formula; space group; functional; result
O3-sodium cobalt oxide; R-3m; GGA-PBEsol; "cell volume V (hexagonal axes) 111.3 Å³; number of formula units Z 3"
zinc-blende indium monophosphide; F-43m; PET-OMat-S+D3(BJ) (machine-learned potential); cell volume V (Z = 4) 204.6 Å³
V2MoOs; Fm-3m; SevenNet-l3i5 (machine-learned potential); "volume of the unit cell 225.5 Å³; number of formula units Z 4"
WMo3Se8; P6_3/mmc; HSE06+D3; unit cell volume (24 atoms) 452.6 Å³